Simulation summary

Co3 Ga2 Ti1 (P4/mmm) / r2SCAN / CIE 1976 lightness 76 / color coordinate a* 1 / b* value -1 / C* 1
As1 P2 Sc4 Se1 (P4/mmm) / HSEsol / bulk elastic modulus 105 GPa
Co1 Cu1 Ir1 O6 (P31c) / r2SCAN+U / volume per atom 9.8 Å3/atom
Mo2 O11 V2 (C2/m) / HSE06 / calculated E$_{gap}$ 1.79 eV
Al6 Ni1 (Cmcm) / r2SCAN / intraband plasma frequency 6.18 eV / rms Fermi velocity ⟨v_F²⟩^(1/2) 7.47 ×10⁵ m/s / electrical resistivity times electron MFP 10.4 ×10⁻¹⁶ Ω m² / minimum plasma frequency 5.20 eV / largest intraband plasma frequency 6.63 eV / ρλ along the most favorable axis 9.27 ×10⁻¹⁶ Ω m²
HfMo deposited on a-HfO$_2$ / r2SCAN with HSE06 band edges (remark: a learned potential made the glass; doubtful) / E$_F$ − E$_v$ at the interface 4.366 eV
O12 Te1 Y6 (R$\bar{3}$) / HSE06 / calculated E$_{gap}$ 4.75 eV
Co1 La4 O8 (C2/c) / r2SCAN+U / V$_{zz}$(Co) -5.52 ×10²¹ V/m² / η$_Q$(Co) 0.01 / magnitude of C$_Q$(Co) 56.0 MHz / position of the highest-frequency peak in the cobalt NQR spectrum 12.0 MHz
Co2 Cr1 (Cmcm) / r2SCAN / logarithmic derivative of the magnetic moment with respect to volume 2.73 / hydrostatic bulk modulus 137 GPa
P6/mmm BaAg5(10-10) on C2/m NbTe2(10-1) / r2SCAN+rVV10 / work per unit area to separate the interface into two free surfaces 1.04 J m⁻² / shortest interfacial contact distance 2.91 Å / contact potential difference V$_{CPD}$ -2.26 eV
F4 Mg1 V1 (Cmmm) / r2SCAN+U / V 3d orbital occupancy per atom 3.4 / centre of gravity of the occupied V 3d states with respect to the top of the valence band -0.75 eV / F 2p orbital occupancy per atom 5.8 / centre of gravity of the occupied F 2p states with respect to the top of the valence band -6.49 eV
As1 Hg1 Sb1 (R3m) / rev-vdW-DF2 / magnetization M 0.00 μB per atom